[DFT-PBE] NaB₂F₇ (C2, No. 5): unit cell volume (20 atoms) = 352.6 Å³
[DFT (LDA)] NbZn2Ag (P4/mmm): cell volume (4 atoms) = 59.61 Å³